Calculated properties

* antifluorite dicalcium silicide (Ca2Si): r²SCAN, harmonic band-edge frequency ratio f$_{upper}$/f$_{lower}$ of the first phononic bandgap calculated with r2SCAN (1 if no gap exists) 1, E$_{ZPE}$ (r2SCAN) 32.7 meV/atom, r2SCAN vibrational entropy at 298 K 94.2 J/(mol K)
* H$_{3}$MoTi (space group P4/nmm), element: H: r²SCAN, harmonic band-edge frequency ratio f$_{upper}$/f$_{lower}$ of the first phononic bandgap calculated with r2SCAN (1 if no gap exists) 3.44, E$_{ZPE}$ (r2SCAN) 154.7 meV/atom, r2SCAN vibrational entropy at 298 K 58.5 J/(mol K), lattice specific heat at 298 K in the harmonic approximation (r2SCAN) 52.5 J/(mol K), H phonon band center from r2SCAN 1248 cm-1, 1D u$_{rms}$(H) at 298 K (r2SCAN) 0.126 angstrom
* LiLaSiO4 (space group I-4): r²SCAN, harmonic band-edge frequency ratio f$_{upper}$/f$_{lower}$ of the first phononic bandgap calculated with r2SCAN (1 if no gap exists) 1.13, E$_{ZPE}$ (r2SCAN) 81.5 meV/atom, r2SCAN vibrational entropy at 298 K 119.0 J/(mol K)
* F$_{4}$InTl (space group Cmcm): r²SCAN, harmonic band-edge frequency ratio f$_{upper}$/f$_{lower}$ of the first phononic bandgap calculated with r2SCAN (1 if no gap exists) 1.34, E$_{ZPE}$ (r2SCAN) 38.0 meV/atom, r2SCAN vibrational entropy at 298 K 208.2 J/(mol K), lattice specific heat at 298 K in the harmonic approximation (r2SCAN) 133.8 J/(mol K)
* RaBaPbTeO$_6$ (space group I$\bar{4}$): r²SCAN, harmonic band-edge frequency ratio f$_{upper}$/f$_{lower}$ of the first phononic bandgap calculated with r2SCAN (1 if no gap exists) 1.19, E$_{ZPE}$ (r2SCAN) 48.7 meV/atom, r2SCAN vibrational entropy at 298 K 301 J/(mol K)
* TiZnAl2 (space group P4/mmm): r²SCAN, harmonic band-edge frequency ratio f$_{upper}$/f$_{lower}$ of the first phononic bandgap calculated with r2SCAN (1 if no gap exists) 1, E$_{ZPE}$ (r2SCAN) 44.4 meV/atom, r2SCAN vibrational entropy at 298 K 97.6 J/(mol K)
* Ra4BiAsO (space group I4mm): r²SCAN, harmonic band-edge frequency ratio f$_{upper}$/f$_{lower}$ of the first phononic bandgap calculated with r2SCAN (1 if no gap exists) 1.47, E$_{ZPE}$ (r2SCAN) 17.0 meV/atom, r2SCAN vibrational entropy at 298 K 368.2 J/(mol K)
* Li2CaF4 (space group I4/mmm): r²SCAN, harmonic band-edge frequency ratio f$_{upper}$/f$_{lower}$ of the first phononic bandgap calculated with r2SCAN (1 if no gap exists) 1, E$_{ZPE}$ (r2SCAN) 55.3 meV/atom, r2SCAN vibrational entropy at 298 K 146.3 J/(mol K)